Within r2SCAN+rVV10, Cs3AuPb2Ge2 (Pmmn) is found to have a cell volume (16 atoms) of 643.2 Å³.
Within DFT (r2SCAN), Nb2Co2AlSb (I-42d) is found to have a cell volume of 395.5 Å³ and a number of atoms in the cell of 24.